Calculated properties

zirconium aluminum carbide Zr2Al4C5 in R-3m, no. 166; r2SCAN, for the best-conducting or the mean polarisation (remark: above a zero of ε1 at 0.76 eV that is too damped to count); lowest plasmon energy for the electric field along the most conductive direction or averaged over directions: 19.95 eV
strontium tantalum rhenium oxide Sr2TaReO6 in Fm-3m, no. 225, wavelength: 633, thickness: 10; PBEsol, for the best-conducting or the mean polarisation; lowest plasmon energy for the electric field along the most conductive direction or averaged over directions: 1.22 eV
silver niobium sulfide AgNb2S4 in P3m1, no. 156; r2SCAN, for the best-conducting or the mean polarisation; lowest plasmon energy for the electric field along the most conductive direction or averaged over directions: 0.83 eV
SeI2Br in Imm2, no. 44, wavelength: 633, thickness: 10; r2SCAN, for the best-conducting or the mean polarisation; lowest plasmon energy for the electric field along the most conductive direction or averaged over directions: 2.87 eV; photon energy at which the interband ε2 reaches 1 for the best-conducting or the mean polarization: 1.84 eV